formula  symmetry  case  functional  result
chalcopyrite MgGeSb₂  -  Sb_{Ge} center  r²SCAN+rVV10 with HSE06 band edges  number of singly occupied orbitals in the +1 charge state 0.00; number of singly occupied orbitals in the 0 charge state 1; number of singly occupied orbitals in the -1 charge state 0.00
Hf₃Al₃C₅  P6₃/mmc  Va_{Hf}[0] center, 4f site at (1/3, 2/3, 0.59), Hf-rich limit  DFT (r2SCAN)  defect formation energy (no ionic relaxation) 7.98 eV
SrScPO  Pmc21  -  hybrid DFT (HSE06)  computed band gap Eg 2.21 eV
FrK₂AgAu₂Bi₂  C2/m  -  DFT-PBEsol  absorption edge at α = 10 μm⁻¹ 1.258 eV; optical reflectance for 589 nm light 45.53 %; RI at 589 nm 3.825; k at 589 nm 2.193; RI at 193 nm 1.170; k at 193 nm 1.384